First-principles data

## Al₂BiSbTe₄ [P2/m, no. 10]
DFT-LDA results
volume of the unit cell (8 atoms): 216.9 Å³